{"formula": "Ca2LaBiO6", "sg": "R-3", "xc": "r2SCAN meta-GGA", "11 component of the elastic stiffness tensor in Voigt notation [GPa]": 214, "12 component of the elastic stiffness tensor in Voigt notation [GPa]": 96.2, "13 component of the elastic stiffness tensor in Voigt notation [GPa]": 66.1, "33 component of the elastic stiffness tensor in Voigt notation [GPa]": 160, "44 component of the elastic stiffness tensor in Voigt notation [GPa]": 56.2, "14 component of the elastic stiffness tensor in Voigt notation [GPa]": -5.8}
{"formula": "CrTi4S8", "sg": "C2/m", "xc": "r2SCAN meta-GGA", "11 component of the elastic stiffness tensor in Voigt notation [GPa]": 85.7, "12 component of the elastic stiffness tensor in Voigt notation [GPa]": 26.8, "13 component of the elastic stiffness tensor in Voigt notation [GPa]": 24.3, "22 component of the elastic stiffness tensor in Voigt notation [GPa]": 153, "23 component of the elastic stiffness tensor in Voigt notation [GPa]": 34.4, "33 component of the elastic stiffness tensor in Voigt notation [GPa]": 158}
{"formula": "Sr2EuCu2GaO7", "sg": "Ima2", "xc": "r2SCAN meta-GGA", "44 component of the elastic stiffness tensor in Voigt notation [GPa]": 67.1, "55 component of the elastic stiffness tensor in Voigt notation [GPa]": 51.4, "66 component of the elastic stiffness tensor in Voigt notation [GPa]": 55.2}
{"formula": "ZrGaAl6", "sg": "Cmmm", "xc": "r2SCAN meta-GGA", "44 component of the elastic stiffness tensor in Voigt notation [GPa]": 32.8, "55 component of the elastic stiffness tensor in Voigt notation [GPa]": 79.1, "66 component of the elastic stiffness tensor in Voigt notation [GPa]": 68.8}
{"formula": "Cu2MnSnTe2S2", "sg": "C2", "xc": "r2SCAN meta-GGA", "46 component of the elastic stiffness tensor in Voigt notation [GPa]": 0.2}
{"formula": "La3FeZn", "sg": "C2/m", "xc": "r2SCAN meta-GGA", "11 component of the elastic stiffness tensor in Voigt notation [GPa]": 58.0, "12 component of the elastic stiffness tensor in Voigt notation [GPa]": 20.0, "13 component of the elastic stiffness tensor in Voigt notation [GPa]": 27.4, "22 component of the elastic stiffness tensor in Voigt notation [GPa]": 42.7, "23 component of the elastic stiffness tensor in Voigt notation [GPa]": 25.3, "33 component of the elastic stiffness tensor in Voigt notation [GPa]": 51.4}
{"formula": "CaRh3ZnSi", "sg": "P-6m2", "xc": "r2SCAN meta-GGA", "11 component of the elastic stiffness tensor in Voigt notation [GPa]": 182, "12 component of the elastic stiffness tensor in Voigt notation [GPa]": 102, "13 component of the elastic stiffness tensor in Voigt notation [GPa]": 128, "33 component of the elastic stiffness tensor in Voigt notation [GPa]": 258, "44 component of the elastic stiffness tensor in Voigt notation [GPa]": 73.8}
{"formula": "Nb10Ga6N", "sg": "P-31m", "xc": "r2SCAN meta-GGA", "11 component of the elastic stiffness tensor in Voigt notation [GPa]": 345, "12 component of the elastic stiffness tensor in Voigt notation [GPa]": 124, "13 component of the elastic stiffness tensor in Voigt notation [GPa]": 101, "33 component of the elastic stiffness tensor in Voigt notation [GPa]": 322, "44 component of the elastic stiffness tensor in Voigt notation [GPa]": 110, "15 component of the elastic stiffness tensor in Voigt notation [GPa]": 16.3}
{"formula": "Na2MnGe2Se6", "sg": "I4/mcm", "xc": "r²SCAN+rVV10", "11 component of the elastic stiffness tensor in Voigt notation [GPa]": 29.7, "12 component of the elastic stiffness tensor in Voigt notation [GPa]": 17.2, "13 component of the elastic stiffness tensor in Voigt notation [GPa]": 8.1, "33 component of the elastic stiffness tensor in Voigt notation [GPa]": 75.0, "44 component of the elastic stiffness tensor in Voigt notation [GPa]": 7.7, "66 component of the elastic stiffness tensor in Voigt notation [GPa]": 16.7}
{"formula": "C7H5O2I", "sg": "P2_1", "xc": "r²SCAN+rVV10", "46 component of the elastic stiffness tensor in Voigt notation [GPa]": -3.0}
{"formula": "BaMg3TiN4", "sg": "Cm", "xc": "r2SCAN meta-GGA", "44 component of the elastic stiffness tensor in Voigt notation [GPa]": 73.2, "55 component of the elastic stiffness tensor in Voigt notation [GPa]": 75.8, "66 component of the elastic stiffness tensor in Voigt notation [GPa]": 84.9, "15 component of the elastic stiffness tensor in Voigt notation [GPa]": 0.5, "25 component of the elastic stiffness tensor in Voigt notation [GPa]": -2.6, "35 component of the elastic stiffness tensor in Voigt notation [GPa]": -11.6}
{"formula": "Au3Zn7", "sg": "C2/m", "xc": "r2SCAN meta-GGA", "11 component of the elastic stiffness tensor in Voigt notation [GPa]": 166, "12 component of the elastic stiffness tensor in Voigt notation [GPa]": 98.9, "13 component of the elastic stiffness tensor in Voigt notation [GPa]": 90.8, "22 component of the elastic stiffness tensor in Voigt notation [GPa]": 144, "23 component of the elastic stiffness tensor in Voigt notation [GPa]": 105, "33 component of the elastic stiffness tensor in Voigt notation [GPa]": 151}